Simulation summary

SrLaTaO5 [C2/m]
functional: r2SCAN+rVV10
total spin moment per formula unit: 0.00 μB

MnMgSe2 [Cm]
functional: r2SCAN
remark: not the ground state
total spin moment per formula unit: 5.0 μB